Computed values

Within r2SCAN, LuRuH4 in Ama2 is found to have a reflectance (450 nm) of 29 %, a reflectance (550 nm) of 29 %, a reflectance (633 nm) of 41 % and a reflectance (650 nm) of 43 %.
monoclinic Ge2H4O2SSe in #7 was studied in rVV10, where its volume equals 14.8 Å³ per atom.
Within r2SCAN with HSE06 band edges, the point defect H_i in tetragonal lanthanum oxytelluride (La2O2Te) in #139 is found to have a transition level above valence band (+1/-1) of 1.05 eV and a transition level below conduction band (+1/-1) of 1.73 eV.
Within r2SCAN, Zr2Pt9Sn in P4/mmm is found to have a states at the Fermi level of 0.18 per eV per atom.
orthorhombic CaFe6Ge6 in #71 was studied in r2SCAN, where its formation energy equals -0.15 eV per atom.
monoclinic K2CaCu2Br6 in #12 was studied in r2SCAN+rVV10, where its electron effective mass equals 0.45 electron masses.
The 121Sb Mössbauer resonance in monoclinic Pd6Ag3Sb in #11 was studied in r2SCAN, where its isomer shift against InSb (Sb) equals 1.17 mm/s, its quadrupole coupling (Sb) equals 3.81 mm/s, its field gradient Vzz (Sb) equals -8.68 ×10²¹ V/m² and its field gradient's asymmetry (Sb) equals 0.61.
Within PBEsol, monoclinic Pd7Se2 in #14 is found to have a superconducting gap of 0.028 meV, a London penetration depth of 99 nm, a coherence length of 1400 nm, a Sommerfeld coefficient with phonon enhancement of 14 mJ/(K² mol of formula units), a states of both spins at Fermi level of 0.47 per eV per atom and a plasma energy of 2.4 eV.
Within r2SCAN shifted to the HSE06 gap, monoclinic NaLi2BeF6 in #15 is found to have an onset of direct absorption at 1 per μm of 4.02 eV, a calculated onset above band gap of 0.02 eV, an onset of direct absorption at 10 per μm of 4.05 eV, a direct absorption at 589 nm of 0.00 per μm and an efficiency of an ideal solar cell 0.5 μm thick by direct absorption of 0.0 %.
orthorhombic Y5P4Se in #71 was studied in r2SCAN, where its shear modulus equals 63.5 GPa, its Young's modulus equals 154 GPa, its Poisson ratio equals 0.21, its density equals 4.66 g/cm³, its hydrostatic bulk modulus equals 89.6 GPa and its universal anisotropy index equals 0.42.
rhombohedral GaNbF6 in #148 was studied in r2SCAN, where its bulk over shear modulus equals 2.57, its longitudinal sound speed equals 2.02 km/s, its transverse sound speed equals 1.02 km/s, its mean sound speed equals 1.15 km/s, its Debye temperature equals 131 K and its minimum lattice thermal conductivity equals 0.34 W/(m K).
Within r2SCAN, cubic MgIr2Si in #225 is found to have a plasma frequency of 4.06 eV, a rms Fermi velocity of 6.54 ×10⁵ m/s and a resistivity times mean free path of 24.7 ×10⁻¹⁶ Ω m².